Simulation summary

With r2SCAN, we obtain for CaRhPdGe<sub>2</sub> (I-4m2) a calculated density of 7.21 g/cm³, an energy relative to competing phases of 31 meV per atom, a crystal binding energy relative to isolated atoms of 4.64 eV per atom and a density of states at the Fermi energy of 0.53 per eV per atom.

Calculations on NaGaH2 (Pnma) with r2SCAN yield a calculated density of 2.74 g/cm³, an energy relative to competing phases of -21 meV per atom and a crystal binding energy relative to isolated atoms of 2.36 eV per atom.